First-principles data

We ran HSE06 on a neutral germanium-site vacancy (V_{Ge}) in Sr₃GeSe₄ (No. 31) (32-atom cell) (remark: doubtful: the cell, or its vacuum, may be too small for this result) and found that its computed maximum bandgap in the neighbourhood of the Fermi energy is 1.072 eV and its computed energy of the lowest unoccupied state relative to the highest occupied state is 1.072 eV.

When Cu₂Pd₅ (No. 12) is calculated with EAM (force field), the average volume per atom is 14 A^3/atom.

When Rb₂CoBr₅ (No. 47) is calculated with HSE06, the maximum absolute local magnetic moment on Co (atomic-sphere integration) is 2.34 μB and the maximum absolute local magnetic moment on Br (atomic-sphere integration) is 0.10 μB.

When lithium incorporated on the calcium sublattice (Li_{Ca}) in SrCa₅O₆ (No. 12) (site 4h at 0 0.17 0.5, in the growth that favours it most) is calculated with r2SCAN with HSE06 band edges (remark: further charges may be stable), the defect formation energy at mid-gap is -0.10 eV.

When ordered Mg₀.₅Cd₀.₅SiP₂(101) surface (No. 82) (terminated by a half layer of P, with Cd beneath and, on the other side, terminated by a half layer of P, with Mg beneath) is calculated with r2SCAN, the average surface energy of the two slab faces is 0.99 J/m², the occupied surface-state energy relative to the VBM is 0.26 eV and the mean tensile surface stress averaged over in-plane directions is 2.4 N/m.

When La2MgRh4Ga3 (P-4m2) is calculated with r2SCAN, the density of states at the Fermi level is 0.43 per eV per atom.

When YSi on a Si (111) substrate, with segregated Sn is calculated with r2SCAN with HSE06 band edges (remark: this method failed its lab check), the Schottky barrier Φ_n is 0.43 eV and the Schottky barrier Φ_p is 0.69 eV.

We ran r2SCAN on Sc₈NiGa₂ (No. 12) and found that its Sc–Ni nearest-neighbor distance is 2.61 Å and its Sc–Ga nearest-neighbor distance is 2.80 Å.

In the lab, SbF3 (Ama2) shows a refractive index of 1.574 (at 589 nm, least principal value) and a refractive index of 1.62 (at 589 nm, middle principal value). We ran r2SCAN shifted to the HSE06 gap with spin–orbit coupling on antimony trifluoride (No. 129) and found that its RI at 589 nm (polarization ⊥ c) is 1.67 and its refractive index at 589 nm for light polarized along c is 1.51.

When epsilon-Ag₃Sn (No. 59) is calculated with HSE06, the average DOS within approximately ±0.2 eV of the Fermi level is 0.224 states/eV per atom.

When beta-LaSc3(BO3)4 (R32) is calculated with r2SCAN, the phonon free energy at 50 K is 97 meV per atom, the phonon free energy at 100 K is 95 meV per atom, the phonon free energy at 200 K is 88 meV per atom, the phonon free energy at 298 K is 75 meV per atom, the phonon free energy at 600 K is 5 meV per atom and the phonon free energy at 1000 K is -139 meV per atom.

When Ca₂MgRh₅Si₂ (No. 127) is calculated with r2SCAN, the average net Bader charge per Ca atom is 1.35 e, the average net Bader charge per Mg atom is 1.55 e, the average net Bader charge per Rh atom is -1.20 e and the average net Bader charge per Si atom is 0.87 e.

We ran r2SCAN+U on Ca₂YWO₆ (No. 12) and found that its splitting between the top valence band and the next same-spin band is 2.31 eV.

We ran r2SCAN with HSE06 band edges on molybdenum on the indium site (Mo_{In}) in LiInMo₃O₈ (No. 156) (remark: further charges may be stable) and found that its ZPL energy for electron capture by the +1 charge state is 1.57 eV, its relaxation energy for electron capture in charge state +1 is 0.30 eV, its ⟨ħω⟩ (e⁻ capture, initial q = +1) is 68 meV, its Huang–Rhys factor (lower bound) for electron capture in the +1 charge state is 4.4, its classical NMP barrier (e⁻ capture, initial charge state +1) is 1.35 eV and its emission maximum assuming radiative electron capture by a center of charge +1 is 1.27 eV.

When MgAg₂ (No. 139) is calculated with r2SCAN, the average volume per atom is 18 A^3/atom.

We ran r2SCAN with spin–orbit coupling on VCo₂Ni₂ (No. 12) and found that its net spin magnetization is 0.77 T.

When CaSnTe₂(0001) surface (No. 164) (another cut) is calculated with r2SCAN+rVV10 (remark: may be polar), the specific surface energy is 1.3 J/m².

When a random substitutional alloy of Cu₂CdSiSe₀.₄₁₇S₃.₅₈₃ (No. 31) is calculated with HSE06, the computed E_gap with SO coupling is 2.25 eV and the computed bandgap bowing coefficient b is 0.00 eV.

We ran r2SCAN+rVV10 on ZrTa₂Se₆ (No. 12) and found that its L* value is 68, its color coordinate a* is 2, its CIELAB yellow-blue coordinate b* is 22 and its C* is 22.

When La₄Ag (No. 139) is calculated with r2SCAN, the relative change in magnetic moment per unit volumetric strain, (dM/M)/(dV/V) is 0.86 and the K is 33.1 GPa.

When C₈H₁₂Cl₂O₄ (No. 14) is calculated with r2SCAN+rVV10, the ΔE_hull is 205 meV per atom, the energy of cohesion is 4.43 eV atom⁻¹ and the mass per unit volume is 1.59 g/cm³.

We ran MEAM (force field) on B2 TiCo (No. 221) (+6.75% shear strain between [001] and [110]) and found that its total energy per atom referenced to zero strain is 22.27 meV per atom and its shear stress is 8.493 GPa.

We ran HSE06 on a random substitutional alloy of SrₓBa₁₋ₓO₂ (x = 0.114) (No. 139) and found that its computed E_gap with SO coupling is 3.92 eV and its computed bandgap bowing coefficient b is -0.14 eV.

We ran r2SCAN on Ti3IrN (Cmcm) and found that its reflectance at 450 nm is 47 %, its reflectance at 550 nm is 51 %, its reflectance at 633 nm is 52 % and its reflectance at 650 nm is 52 %.

We ran PBEsol on LaCrCl₂F₄ (No. 139) (+1% biaxial strain in the (001) plane) and found that its magnetic moment is 0.4 μ_B/atom.

We ran r2SCAN on Ta on Si(110) and found that its γ_int is 0.28 J/m².

When Pm-3m TmIn3(110) on P21/c HfO2(11-1), fit 2 is calculated with r2SCAN+rVV10 (remark: this method failed a lab check: work of separation), the work of interfacial separation is 1.38 J/m².

When BeFeSi (No. 107) is calculated with PBEsol+DMFT, the largest long-lived d-shell local moment in the paramagnetic state is 0.000 μB and the largest instantaneous d-electron local moment is 1.534 μB.

When Ta5Si3 on ZnTe(001) is calculated with r2SCAN, the γ_int is 1.35 J/m².

When TmCoSn (No. 62) is calculated with r2SCAN, the bulk modulus is 80 GPa.

When wurtzite beryllium oxide (No. 186) is calculated with r2SCAN, the average linear thermal expansion coefficient at 1000 K is 9.5 ppm/°C and the average linear thermal expansion coefficient at 1300 K is 9.8 ppm/°C.

When NbPt₃Zn₂ (No. 123) is calculated with r2SCAN, the interband part of Im ε(ω) at a photon energy of 3 eV is 11 and the interband part of Im ε(ω) at a photon energy of 5 eV is 9.2.